First-principles data

At the r²SCAN+D3(BJ) level, AgAuCl4 (space group C2/c) (under biaxial strain of -1% in the (001) plane) shows a lowest zone-centre optic mode frequency (negative when imaginary) of 26.46 1/cm. At the DFT-r2SCAN level, BrO2Ta (space group Im-3) shows a magnetic moment of 0.00 Bohr magnetons per atom.